First-principles data

At the RPBE level, LiIn (Fd-3m) shows a cell volume of 342.9 Å³ and a number of formula units Z of 8.
According to DFT (PBEsol), WCoRu3 (Cm) has a unit cell volume (Z = 2) of 132.1 Å³ and a volume per atom of 13.21 Å³.
At the r2SCAN meta-GGA level, Ti4InSnC2 (P-6m2) shows a cell volume (Z = 1) of 119.5 Å³.
According to r2SCAN meta-GGA, NiZnP (F-43m) has a unit cell volume of 161.2 Å³, a number of formula units Z of 4 and a volume per atom of 13.43 Å³.
According to LAK, MnNi6Ga (P4/mmm) (remark: doubtful) has a unit-cell volume of 94.24 Å³ and a number of atoms in the cell of 8.
According to r2SCAN meta-GGA, Mg2Zr2Al (I4/mmm) has a cell volume V of 211.4 Å³ and a number of formula units Z of 2.
At the r2SCAN meta-GGA level, Nb5V (C2/m) shows a cell volume (12 atoms) of 207.2 Å³.
At the HSE06 hybrid DFT level, NbMoV2C2 (P4mm) shows a volume of the unit cell (Z = 1) of 69.64 Å³.
At the r²SCAN+D4 level, GaAlP2 (Pmm2) shows a volume of the conventional unit cell of 242.4 Å³, a number of formula units Z of 3 and a volume per atom of 20.20 Å³.
According to r²SCAN+rVV10, Nb2Mn (I4/mcm) has a cell volume V of 194.4 Å³ and a number of formula units Z of 4.
According to r²SCAN+U, VF4 (P21/c) has a cell volume (10 atoms) of 127.8 Å³.
At the DFT (PBE) level, CsCl-type AuZn shows a volume of the unit cell of 32.20 Å³ and a number of formula units Z of 1.
According to WC, MoSTe (F-43m) has a unit-cell volume of 1052 Å³ and a number of formula units Z of 16.
At the HSE06 hybrid DFT level, Sr2SnO3Se (Ama2) shows a volume of the conventional unit cell (Z = 4) of 579.7 Å³.
According to r2SCAN meta-GGA, HfTi2Mo (Immm) has a unit-cell volume (Z = 2) of 143.5 Å³.
According to DFT (PBEsol), fluorite-type AuGa2 has a volume of the conventional unit cell of 226.9 Å³ and a number of formula units Z of 4.